Calculated properties

CsMoBr4 [R3m]; Boltzmann equation in r2SCAN; relative coherence contribution to the lattice thermal conductivity at 300 K (r2SCAN) 35 %; mean relative phonon linewidth at 300 K (r2SCAN) 7.4 %